Computed values

With r²SCAN+D3(BJ), we obtain for Zn₃InGaSe₆ (space group No. 160) a unit cell volume (hexagonal axes, 33 atoms) of 777.6 Å³.
With HSE06+D3, we obtain for SiF₄ (space group No. 217) a volume of the unit cell (Z = 2) of 159.8 Å³.
Calculations on GaAl₂PAs₂ (space group No. 44) with DFT-PBEsol yield a cell volume (12 atoms) of 263.1 Å³ and a volume per atom of 21.93 Å³.
Calculations on YNiB₄ (space group No. 65) with DFT-r2SCAN yield a volume of the conventional unit cell of 230.6 Å³ and a number of atoms in the cell of 24.
Calculations on SrMgSnS₄ (space group No. 82) with DFT-r2SCAN yield a unit cell volume (Z = 2) of 363.0 Å³ and a volume per atom of 25.93 Å³.
With DFT-r2SCAN, we obtain for SrCoZnGe₂ (space group No. 119) a unit cell volume (10 atoms) of 189.4 Å³.
Calculations on ZrCu₂Ga (space group No. 225) with r²SCAN+SOC yield a unit-cell volume (Z = 4) of 236.0 Å³.
With r²SCAN-L, we obtain for MgZn₃Se₂Te₂ (space group No. 35) a unit cell volume of 425.7 Å³ and a number of formula units Z of 2.